Ga2 Ge1 Mg1 N4 [I-42m], germanium-site vacancy, in the growth that favours it most
functional: r²SCAN with HSE06 band edges
remark: further charges may be stable
defect formation energy ΔHD,q (q = +4, EF = EV): 3.32 eV
defect formation energy ΔHD,q (q = +3, EF = EV): 3.90 eV
defect formation energy ΔHD,q (q = +2, EF = EV): 4.78 eV
defect formation energy ΔHD,q (q = +1, EF = EV): 5.94 eV
defect formation energy ΔHD,q (q = 0, EF = EV): 7.94 eV
defect formation energy ΔHD,q (q = -1, EF = EV): 10.02 eV

MgCd3O4 [P-43m], Li on Cd's site, in the growth that favours it most
functional: r²SCAN with HSE06 band edges
defect formation energy ΔHD,q (q = +1, EF = EV): 1.47 eV
defect formation energy ΔHD,q (q = 0, EF = EV): 1.83 eV
defect formation energy ΔHD,q (q = -1, EF = EV): 2.43 eV

Al2 Si1 Te1 [I-42d], magnesium on the aluminum site, in the growth that favours it most
functional: r²SCAN+rVV10 with HSE06 band edges
remark: further charges may be stable
defect formation energy ΔHD,q (q = 0, EF = EV): 1.84 eV
defect formation energy ΔHD,q (q = -1, EF = EV): 2.36 eV

SrLaGaO4 [I4mm], Li on Sr's site, in the growth that favours it most
functional: r²SCAN with HSE06 band edges
defect formation energy ΔHD,q (q = +1, EF = EV): 2.13 eV
defect formation energy ΔHD,q (q = 0, EF = EV): 2.39 eV
defect formation energy ΔHD,q (q = -1, EF = EV): 3.48 eV

Ba1 N10 Si7 [Pc], manganese on the silicon site, site 2a at 0.42 0.03 0.34, in the growth that favours it most
functional: r²SCAN with HSE06 band edges
remark: further charges may be stable
defect formation energy ΔHD,q (q = +1, EF = EV): 0.39 eV
defect formation energy ΔHD,q (q = 0, EF = EV): 1.98 eV
defect formation energy ΔHD,q (q = -1, EF = EV): 4.42 eV
defect formation energy ΔHD,q (q = -2, EF = EV): 7.58 eV
defect formation energy ΔHD,q (q = -3, EF = EV): 12.92 eV

beta-K2SO4-type Ba2SiO4, carbon on the oxygen site, site 4c at 0.49 0.25 0.58, in the growth that favours it most
functional: r²SCAN with HSE06 band edges
defect formation energy ΔHD,q (q = 0, EF = EV): 3.29 eV
defect formation energy ΔHD,q (q = -1, EF = EV): 7.00 eV
defect formation energy ΔHD,q (q = -2, EF = EV): 11.44 eV

Ba1 Ga2 Se4 [Cccm], selenium self-interstitial, in the growth that favours it most
functional: r²SCAN+rVV10 with HSE06 band edges
defect formation energy ΔHD,q (q = +2, EF = EV): -0.97 eV
defect formation energy ΔHD,q (q = +1, EF = EV): 0.33 eV
defect formation energy ΔHD,q (q = 0, EF = EV): 0.85 eV
defect formation energy ΔHD,q (q = -1, EF = EV): 3.33 eV
defect formation energy ΔHD,q (q = -2, EF = EV): 6.30 eV

monoclinic Cu2GeS3, antimony on the germanium site, in the growth that favours it most
functional: r²SCAN with HSE06 band edges
defect formation energy ΔHD,q (q = -1, EF = EV): 2.17 eV

LN-type ZnSnO3, fluorine on the oxygen site, in the growth that favours it most
functional: r²SCAN with HSE06 band edges
defect formation energy ΔHD,q (q = +1, EF = EV): -2.63 eV
defect formation energy ΔHD,q (q = 0, EF = EV): 0.50 eV

ordered Ga0.5Al0.5N [Pmc2_1], antisite aluminum on the gallium sublattice, in the growth that favours it most
functional: r²SCAN with HSE06 band edges
defect formation energy ΔHD,q (q = 0, EF = EV): -0.06 eV

chalcopyrite CuInTe2, thulium on the indium site, in the growth that favours it most
functional: r²SCAN+rVV10 with HSE06 band edges
defect formation energy ΔHD,q (q = 0, EF = EV): 1.18 eV

Bi6 Hf1 O16 P2 [C2], oxygen self-interstitial, in the growth that favours it most
functional: r²SCAN with HSE06 band edges
defect formation energy ΔHD,q (q = +2, EF = EV): 0.83 eV
defect formation energy ΔHD,q (q = +1, EF = EV): 1.92 eV
defect formation energy ΔHD,q (q = 0, EF = EV): 3.11 eV
defect formation energy ΔHD,q (q = -1, EF = EV): 4.32 eV
defect formation energy ΔHD,q (q = -2, EF = EV): 5.94 eV

orthorhombic SrSnO3 [Pnma], lanthanum on the strontium site, in the growth that favours it most
functional: r²SCAN with HSE06 band edges
remark: further charges may be stable
defect formation energy ΔHD,q (q = +1, EF = EV): -3.12 eV
defect formation energy ΔHD,q (q = 0, EF = EV): 0.39 eV

Bi14 Mo5 O36 [C2], bismuth-site vacancy, site 4c at 0.24 0.0 0.81, in the growth that favours it most
functional: r²SCAN with HSE06 band edges
remark: further charges may be stable
defect formation energy ΔHD,q (q = +1, EF = EV): 1.53 eV
defect formation energy ΔHD,q (q = 0, EF = EV): 3.14 eV
defect formation energy ΔHD,q (q = -1, EF = EV): 4.88 eV
defect formation energy ΔHD,q (q = -3, EF = EV): 7.78 eV

Li2C6H4O8S2·2H2O [P-1], nitrogen on the oxygen site, site 2i at 0.11 0.86 0.65, in equilibrium with the phases into which the crystal would decompose
functional: r²SCAN+rVV10 with HSE06 band edges
remark: further charges may be stable
defect formation energy ΔHD,q (q = 0, EF = EV): 1.64 eV
defect formation energy ΔHD,q (q = -1, EF = EV): 3.95 eV

Li2PdO2 [Immm], interstitial Pd, in the growth that favours it most
functional: r²SCAN with HSE06 band edges
defect formation energy ΔHD,q (q = 0, EF = EV): 4.18 eV
defect formation energy ΔHD,q (q = -1, EF = EV): 6.51 eV
defect formation energy ΔHD,q (q = -2, EF = EV): 9.32 eV